At the r2SCAN level, neutral V$_{Y}$ in YSi$_3$ [I4/mmm] (site 4d at 0 0.5 0.25, Y-rich) shows an unrelaxed formation energy E$_f$ of 2.98 eV.
According to r2SCAN, a neutral V vacancy in LaV3O9 [P21/m] (site 4f at 0.44 0.57 0.3, V-rich) has an unrelaxed formation energy E$_f$ of 16.77 eV and a change in total magnetic moment of 1 Bohr magnetons.
According to r2SCAN, neutral V$_{Y}$ in YBO$_3$ [Cmcm] (site 4a at 0 0 0, Y-rich) has an unrelaxed formation energy E$_f$ of 16.32 eV and a change in total magnetic moment of 1 Bohr magnetons.